At the r²SCAN+rVV10 level, C5H14AsNO4 (P21) shows a carbon 2p occupation number per atom of 3.1, an occupied C 2p band center relative to the valence band maximum of -3.61 eV, a hydrogen 1s occupation number per atom of 0.6, an occupied H 1s band center relative to the valence band maximum of -4.44 eV, an arsenic 4s occupation number per atom of 0.6 and an occupied As 4s band center relative to the valence band maximum of -8.42 eV. At the r²SCAN+rVV10 level, C$_{10}$H$_{7}$Br$_{2}$NO$_{2}$ (No. 2) shows a carbon 2p occupation number per atom of 2.6, an occupied C 2p band center relative to the valence band maximum of -5.25 eV, a hydrogen 1s occupation number per atom of 0.6, an occupied H 1s band center relative to the valence band maximum of -6.22 eV, an oxygen 2p occupation number per atom of 4.4 and an occupied O 2p band center relative to the valence band maximum of -4.08 eV. At the r²SCAN level, NbPd$_{6}$Sb (No. 123) shows an antimony 5p occupation number per atom of 3.3 and an E$_{F}$-referenced center of mass of the occupied Sb 5p partial DOS of -4.35 eV. According to r²SCAN+rVV10, m-tantalum trisulfide has a tantalum 5d occupation number per atom of 3.7, a sulfur 3p occupation number per atom of 4.3 and an E$_{F}$-referenced center of mass of the occupied S 3p partial DOS of -4.37 eV.